First-principles data

Formula  Space group  System  Functional  Adsorption energy of whole N2 in RPBE [eV]
TaNiSi  Pnma  (101) surface  RPBE  -0.68